First-principles data

crystal & symmetry & theory & result \\
\hline
Zn3S2Se & Cm & PBE & unit-cell volume 521.6 Å³; number of formula units Z 4; volume per atom 21.74 Å³ \\
Mo4FeCoB4 & P4/m & PBE & unit-cell volume (10 atoms) 104.1 Å³ \\
rock salt strontium oxide & No. 225 & PBE & unit-cell volume 139.6 Å³; number of formula units Z 4 \\
rubidium thorium fluoride (Rb3ThF7) & No. 8 & r2SCAN & unit-cell volume (Z = 2) 484.7 Å³ \\
Al7P4Sb3 & R3 & PET-MAD-S 1.6 (machine-learned potential) & unit-cell volume (hexagonal axes, 42 atoms) 1007 Å³ \\
InGaAlAs3 & Cm & PBEsol & unit-cell volume (Z = 2) 293.4 Å³ \\
beta-gallium telluride & - & rVV10 & unit-cell volume 253.5 Å³; number of formula units Z 4 \\
Gd2Re2Al intermetallic & No. 71 & r2SCAN & unit-cell volume 214.9 Å³; number of atoms in the cell 10 \\